{"formula": "KVO2(IO3)2·H2O", "sg": "P212121", "xc": "r2SCAN", "minimum hydrogen–oxygen bond distance d_min [Å]": 0.98, "minimum vanadium–oxygen bond distance d_min [Å]": 1.61, "minimum iodine–oxygen bond distance d_min [Å]": 1.79, "minimum potassium–oxygen bond distance d_min [Å]": 2.75}
{"formula": "LaPdSn3", "sg": "I4mm", "xc": "r2SCAN", "absolute value of the nuclear quadrupole coupling constant of palladium [MHz]": 28.9, "highest pure quadrupole resonance frequency of palladium [MHz]": 8.66}
{"formula": "TlCu6S4", "sg": "I4/mmm", "case": "(103) facet, S-terminated, with Cu beneath", "xc": "r2SCAN", "γ_surf [J/m2]": 0.30}
{"formula": "Li4Pu3S8", "sg": "R-3m", "xc": "r2SCAN", "enthalpy of formation [eV/atom]": -1.64}
{"formula": "Mo3ReO12", "sg": "P21", "case": "spin polarisation off", "xc": "r2SCAN+U", "enthalpy of formation [eV/atom]": -1.88}
{"formula": "Mg3Zn8Sn", "sg": "P3m1", "xc": "r2SCAN", "atomic volume [Å³/atom]": 16.7}
{"formula": "LuVO3 perovskite", "xc": "r2SCAN+U", "thermal expansion coefficient along the a axis at 300 K [ppm/°C]": 3.4, "αb (300 K) [ppm/°C]": 7.9, "c-axis CTE at 300 K [ppm/°C]": 10.9}
{"formula": "Ag2ZnPtS4", "sg": "R-3m", "xc": "r2SCAN+rVV10", "enthalpy of formation [eV/atom]": -0.26}
{"formula": "dihafnium sulfide", "sg": "P63/mmc", "case": "under biaxial strain of +1.2% in the (10-10) plane", "xc": "PBEsol", "frequency of the lowest Γ-point optical mode (negative values denote imaginary frequencies) [cm⁻¹]": 72.17}
{"formula": "amorphous Al61Si21Y13Ti5 oxide", "xc": "a learned potential", "mass density [g/cm³]": 3.142, "number of atoms per unit volume [atoms/nm³]": 79.785, "⟨CN_cation⟩": 4.654}
{"formula": "CaHfS3", "sg": "Pnma", "xc": "r2SCAN + spin-orbit coupling", "intrinsic S at T = 900 K (DOS scattering model) [μV/K]": 292}
{"formula": "CeH2CP2O6", "sg": "C2/m", "case": "at a temperature of 300 K", "xc": "r2SCAN+U", "frequency at 50% cumulative lattice thermal conductivity for 100 nm grains [cm⁻¹]": 61, "frequency at 90% cumulative lattice thermal conductivity for 100 nm grains [cm⁻¹]": 188}
{"formula": "yttrium oxyselenide", "sg": "I4/mmm", "xc": "r2SCAN+rVV10", "net magnetic moment μ [μB per atom]": 0.00}
{"formula": "Ca7NbSi2N9", "sg": "P21/m", "xc": "r2SCAN", "second-order elastic constant C11 [GPa]": 192, "second-order elastic constant C12 [GPa]": 55.5, "second-order elastic constant C13 [GPa]": 82.7, "second-order elastic constant C22 [GPa]": 217, "second-order elastic constant C23 [GPa]": 47.0, "second-order elastic constant C33 [GPa]": 204}
{"formula": "potassium bromoplatinite", "sg": "P4/mmm", "xc": "r2SCAN+rVV10", "Vzz at the K nucleus [×10²¹ V/m²]": 0.35, "K-site field-gradient asymmetry parameter": 0.80, "absolute value of the nuclear quadrupole coupling constant of potassium [MHz]": 0.512, "highest pure quadrupole resonance frequency of potassium [MHz]": 0.282, "Vzz at the Br nucleus [×10²¹ V/m²]": 39.6, "Br-site field-gradient asymmetry parameter": 0.09}
{"formula": "CuAl2S4", "sg": "Fd-3m", "xc": "r2SCAN", "unscreened Drude plasma frequency ħω_p [eV]": 2.60, "lowest plasmon energy [eV]": 1.69, "energy width of the transparent range above the plasmon [eV]": 3.00, "solar absorptivity of the opaque material [%]": 64, "visible transmittance T_vis at a film thickness of 10 nm [%]": 92, "interband ε2 averaged over 800–2500 nm": 6.0}
{"formula": "CuNpBr6", "sg": "C2", "xc": "r2SCAN+U+rVV10", "Vzz at the Cu nucleus [×10²¹ V/m²]": -10.3, "Cu-site field-gradient asymmetry parameter": 0.29, "absolute value of the nuclear quadrupole coupling constant of copper [MHz]": 54.6, "highest pure quadrupole resonance frequency of copper [MHz]": 27.7}
{"formula": "NbPd2Al", "sg": "P4/mmm", "xc": "AM05", "enthalpy of formation [eV/atom]": -0.63}
{"formula": "scheelite-type potassium metaperiodate", "case": "hole-type charge carriers", "xc": "r2SCAN + spin-orbit coupling", "remark": "The holes are so heavy that they may hop rather than move in bands, which the calculation assumes", "largest ratio of power factor to scattering time at 300 K [×10¹⁰ W/(m K² s)]": 11, "largest ratio of power factor to scattering time at 600 K [×10¹⁰ W/(m K² s)]": 12, "largest ratio of power factor to scattering time at 900 K [×10¹⁰ W/(m K² s)]": 13}
{"formula": "Y4ScSe7", "sg": "Cm", "xc": "r2SCAN+rVV10", "plasma frequency [eV]": 1.96, "rms Fermi velocity ⟨v_F²⟩^(1/2) [×10⁵ m/s]": 5.26, "ρλ [×10⁻¹⁶ Ω m²]": 69.0, "plasma frequency along the direction where it is lowest [eV]": 0.79, "plasma frequency along the direction where it is highest [eV]": 2.99, "electrical resistivity times electron mean free path (ρ·λ) for transport along the best axis [×10⁻¹⁶ Ω m²]": 30.4}
{"formula": "Zn5Te4S", "sg": "Imm2", "xc": "HSE06 + spin-orbit coupling", "intrinsic S at T = 900 K (DOS scattering model) [μV/K]": -955}
{"formula": "BiSb9", "sg": "Cm", "xc": "r2SCAN+rVV10", "Bi 6s electron count per atom (filled states)": 1.9, "band center ε_6s − EF of occupied Bi states [eV]": -11.31, "Bi 6p electron count per atom (filled states)": 3.0, "band center ε_6p − EF of occupied Bi states [eV]": -3.39, "Sb 5s electron count per atom (filled states)": 1.8, "band center ε_5s − EF of occupied Sb states [eV]": -9.49}
{"formula": "BaCa2Bi2O7", "sg": "I4/mmm", "xc": "r2SCAN", "avg. Bader vol. (Ba) [Å3]": 26.0, "avg. Bader vol. (Ca) [Å3]": 11.5, "avg. Bader vol. (Bi) [Å3]": 15.0, "avg. Bader vol. (O) [Å3]": 16.1}
{"formula": "Mg4CdSe5", "sg": "P3m1", "case": "Cu on Mg's site", "xc": "the study of a defect (r2SCAN+rVV10, along one configuration coordinate)", "defect luminescence FWHM at 300 K [eV]": 0.22, "total Huang-Rhys (HR) factor of the defect centre": 5.2}